Task: estimate the r²SCAN+U result for ZnNiPt2O6 [Cmmm].
Answer: distance to the convex hull 51 meV/atom, crystallographic density D<sub>x</sub> 9.55 g cm⁻³ and E<sub>form</sub> (SOC) -1.021 eV/atom

Q: What does r²SCAN+U give for TaMoO<sub>4</sub> [#65]?
A: The distance to the convex hull is 30 meV/atom, the crystallographic density D<sub>x</sub> is 7.87 g cm⁻³ and the E<sub>form</sub> (SOC) is -2.692 eV/atom.

Task: estimate the r²SCAN+rVV10 result for Sr2HgNpS5 [Cmc21].
Answer: distance to the convex hull 16 meV/atom, cohesion energy 4.54 eV/atom, crystallographic density D<sub>x</sub> 5.83 g cm⁻³ and E<sub>form</sub> (SOC) -1.775 eV/atom

Task: estimate the r²SCAN+rVV10 result for CuAl<sub>2</sub>Cl<sub>8</sub> [#14].
Answer: distance to the convex hull 33 meV/atom, cohesion energy 3.55 eV/atom and crystallographic density D<sub>x</sub> 2.39 g cm⁻³

Q: What does r²SCAN+rVV10 give for LaAg<sub>2</sub>SbSe<sub>4</sub> [#74]?
A: The distance to the convex hull is 75 meV/atom, the cohesion energy is 3.83 eV/atom, the crystallographic density D<sub>x</sub> is 6.62 g cm⁻³ and the E<sub>form</sub> (SOC) is -0.802 eV/atom.

Q: What does r²SCAN+rVV10 give for C16H12BrN3S [P-1]?
A: The distance to the convex hull is 326 meV/atom, the cohesion energy is 5.07 eV/atom and the crystallographic density D<sub>x</sub> is 1.72 g cm⁻³.

Task: estimate the r²SCAN+U result for rutile CuF<sub>2</sub> [#136].
Answer: distance to the convex hull 11 meV/atom and crystallographic density D<sub>x</sub> 5.03 g cm⁻³
Experimentally, CuF2 (P21/c) has a density of 4.85 g/cm³.

Task: estimate the r²SCAN+U+rVV10 result for Fr<sub>2</sub>MnI<sub>4</sub> [#11].
Answer: distance to the convex hull 10 meV/atom, crystallographic density D<sub>x</sub> 5.01 g cm⁻³ and E<sub>form</sub> (SOC) -1.362 eV/atom

Q: What does r²SCAN give for Sr2SmCu2NbO8 [I4/mcm, no. 140] (remark: 4f levels left out)?
A: The distance to the convex hull is 0.0 meV/atom, the crystallographic density D<sub>x</sub> is 6.42 g cm⁻³ and the net magnetisation without the 4f contribution is 0.00 μB per formula unit.

Q: What does r²SCAN give for PrP<sub>3</sub>O<sub>9</sub> [#20] (remark: 4f levels left out)?
A: The distance to the convex hull is 0.0 meV/atom and the crystallographic density D<sub>x</sub> is 3.52 g cm⁻³.

Q: What does r²SCAN give for Ba<sub>2</sub>AgOsO<sub>6</sub> [#87]?
A: The distance to the convex hull is 40 meV/atom, the cohesion energy is 5.08 eV/atom, the crystallographic density D<sub>x</sub> is 7.47 g cm⁻³ and the E<sub>form</sub> (SOC) is -1.875 eV/atom.

Q: What does r²SCAN+U give for Na2NiPdF8 [Cmmm]?
A: The distance to the convex hull is 76 meV/atom and the crystallographic density D<sub>x</sub> is 3.83 g cm⁻³.